BiScS3 (P21/m), Bi on S's site, site 2e at 0.73 0.25 0.97, in the growth that favours it most; r²SCAN+rVV10 with HSE06 band edges (remark: further charges may be stable); formation energy with Fermi level in mid gap: 0.93 eV
Ta3WMo (C2/m), (001) surface, 11.1 Å film; r²SCAN+SOC (remark: doubtful: it includes the strain energy of another functional's geometry); surface energy: 3.6 J/m²